DFT results

Br₂HLu (space group P6₃/mmc, no. 194); r²SCAN+D3(BJ); lowest zone-centre optic mode frequency (negative when imaginary) 15.40 cm⁻¹
Ba2Pt2Ag (space group Immm); r2SCAN; DOS(E_F) 0.32 per eV per atom
As₂InO₈Sc (space group I4̄m2, no. 119), (101) surface plane, In termination above 2 O, from the bulk band edges; r2SCAN; conduction band minimum below the vacuum level 3.57 eV
cesium hexachlorouranate(IV) (space group P3̄m1, no. 164); r²SCAN+U; ΔE_f -2.29 eV/atom [measured: formation enthalpy = -476.7 kcal/mol (298 K, solution calorimetry)]
SiS₂(110)/SrMoO₄(001) heterointerface, lattice match 2; r²SCAN+rVV10 with HSE06 band edges; band offset VBM(SiS₂) − VBM(SrMoO₄) 0.907 eV; band offset CBM(SiS₂) − CBM(SrMoO₄) -0.399 eV
BP(110)/Si(110) stack; r²SCAN+rVV10; work of interfacial separation 2.81 J/m^2; shortest nearest-neighbor distance across the interface 1.99 Å; potential step due to the interface dipole 0.48 eV
La2FeSbO7 (space group Imma); r²SCAN+U; antimony 5s occupation number per atom 0.7; Sb 5s-band center vs. VBM (occupied states) -8.34 eV; antimony 5p occupation number per atom 1.1; Sb 5p-band center vs. VBM (occupied states) -5.02 eV; oxygen 2p occupation number per atom 4.9; O 2p-band center vs. VBM (occupied states) -2.58 eV
K3MnPu2S6 (space group C2/m); r²SCAN+rVV10; potassium 3p occupation number per atom 6.0; occupied K 3p band center relative to the Fermi level -14.11 eV; manganese 3d occupation number per atom 5.2; occupied Mn 3d band center relative to the Fermi level -3.25 eV; plutonium 6d occupation number per atom 2.2; plutonium 5f occupation number per atom 5.1
Pa-3 MgTe2(110) on P21/c PrCuS2(001); r²SCAN+rVV10; work of interfacial separation 0.96 J/m^2; shortest nearest-neighbor distance across the interface 2.39 Å; potential step due to the interface dipole -0.25 eV
LuS(100)/TmOI(001) stack; r²SCAN+rVV10; shortest nearest-neighbor distance across the interface 3.22 Å; potential step due to the interface dipole -0.20 eV
Bi₂MnO₆Zn (space group R3, no. 146); r²SCAN+U; elastic constant C15 12.1 GPa
Ti9VSi6 (space group P312), neutral Ti vacancy (site 3 of 4), 32-atom cell; HSE06; density of states N(E) averaged over approximately E_F ± 0.4 eV 0.423 states/eV per atom
CuGa₃Mg₃ (space group C2/m, no. 12); r2SCAN; bulk modulus K 64 GPa
AlCu₂GaSe₄ (space group I4̄, no. 82); Boltzmann equation in r²SCAN; r2SCAN BTE coherent share of κ_lat at 300 K 1.45 %; κ_L anisotropy (max/min) at 300 K from the r²SCAN phonon BTE 1.01; minimum principal component of κ_ph(300 K) from the BTE at the r²SCAN level 6.78 W/(m·K); mean relative phonon linewidth at 300 K (BTE, r2SCAN) 1.73 %; isotropic average of the lattice thermal conductivity tensor at 300 K (Boltzmann transport, r2SCAN meta-GGA) 6.80 W/(m·K)
Ca₅Ga₆O₁₄ (space group Cmc2₁, no. 36), silicon at the gallium position (Si_Ga), Wyckoff site 8b, x = 0.14, y = 0.15, z = 0.74, growth conditions minimizing the defect formation energy; r²SCAN with HSE06 band edges (remark: further charges may be stable); defect formation enthalpy with the Fermi energy at midgap -0.46 eV
Mg₄STe₃ (space group Pmn2₁, no. 31), (100) surface plane, Mg₂TeS termination above Mg, from the bulk band edges; HSE06; conduction band minimum below the vacuum level 2.92 eV